DFT results

Sc2InN3 (space group #164) was studied in DFT (PBEsol), where its conventional cell volume (Z = 1) equals 69.68 Å³. Y4AsP2Sb (space group #65) was studied in MACE-MPA-0 (machine-learned potential), where its conventional cell volume equals 401.7 Å³ and its number of atoms in the cell equals 16. Y4GaAlAs6 (space group #156) was studied in DFT (r2SCAN), where its conventional cell volume equals 359.4 Å³ and its number of formula units Z equals 1. Within DFT (PBE), alpha-strontium manganite (space group #194) (remark: not the ground state) is found to have a conventional cell volume of 241.1 Å³ and a number of formula units Z of 4. SrMg6Zn4 (space group #187) was studied in OFR2, where its conventional cell volume (Z = 1) equals 226.5 Å³. CoNiSi (space group #62) was studied in DFT (PBEsol), where its conventional cell volume (12 atoms) equals 124.9 Å³. Within DFT (r2SCAN), NaSrPd4 (space group #65) is found to have a conventional cell volume (12 atoms) of 243.5 Å³ and a volume per atom of 20.29 Å³. Within DFT (r2SCAN), Y2Cu2Cd (space group #65) is found to have a conventional cell volume of 212.2 Å³, a number of formula units Z of 2 and a volume per atom of 21.22 Å³. Within PET-OMat-S (machine-learned potential), ScFeC2 (space group #129) is found to have a conventional cell volume (8 atoms) of 81.54 Å³. WVC2 (space group R-3m) was studied in vdW-DF3-opt1, where its conventional cell volume (hexagonal axes, Z = 3) equals 115.6 Å³. Within r2SCAN+rVV10, Cd2BeTe3 (space group #14) is found to have a conventional cell volume (24 atoms) of 740.6 Å³ and a volume per atom of 30.86 Å³. SrPbCu2O2Se2 (space group P3m1) was studied in DFT (LDA), where its conventional cell volume (Z = 1) equals 150.9 Å³ and its volume per atom equals 18.86 Å³. Within DFT (r2SCAN), Li3CaF5 (space group #63) is found to have a conventional cell volume of 349.2 Å³ and a number of atoms in the cell of 36. Within r2SCAN+rVV10, C15H11NO4 (space group #2) is found to have a conventional cell volume of 571.6 Å³ and a number of formula units Z of 2. W2Sn3SSe9 (space group #156) was studied in rev-vdW-DF2, where its conventional cell volume (15 atoms) equals 353.9 Å³. CASN (space group #9) was studied in vdW-DF-cx, where its conventional cell volume equals 282.0 Å³ and its number of atoms in the cell equals 24.